Li7Cu (Cmmm) / DFT-PBEsol / longest Li–neighbour distance in the first coordination sphere: 3.351 Å